{"compound": "Ca4SiAs", "space_group": "P4/mmm, tetragonal", "method": "r2SCAN", "elastic modulus c11 [GPa]": 76.5, "elastic modulus c12 [GPa]": 35.0, "elastic modulus c13 [GPa]": 15.1, "elastic modulus c33 [GPa]": 93.3, "elastic modulus c44 [GPa]": 20.2, "elastic modulus c66 [GPa]": 40.8}
{"compound": "CrTi23O48", "space_group": "P1", "method": "r2SCAN", "theoretical electronic band gap [eV]": 0.64}